Computed values

Compound; Symmetry; Case; Theory; Median mean free path of heat-carrying phonons [nm]; Median vg of heat-carrying phonons [km/s]; Median heat-carrier lifetime [ps]
LaCo3Cr4O12; Im-3; at 600 K; r2SCAN+U; 35; 4.0; 6.7
monoclinic Ba2Hf3S8; #12; at 300 kelvin; r2SCAN+rVV10; 57; 2.1; 24
monoclinic CoMn4O8; #12; at 300 kelvin; r2SCAN+U; 28; 3.9; 5.9
rhombohedral Pr4Si3S12; #161; at 300 kelvin; r²SCAN; 5.2; 1.7; 3.6
BaCuCrTe3; P21/m; at 600 K; r2SCAN+rVV10; 13; 1.7; 6.9
ScPSe2S2; P-1; at 300 K; r2SCAN+rVV10; 32; 2.0; 13
tetragonal Na4UO5; #87; at 600 kelvin; r²SCAN; 9.1; 2.8; 3.6
FeOSe; P21/c; at 300 K; r²SCAN; 14; 2.5; 5.4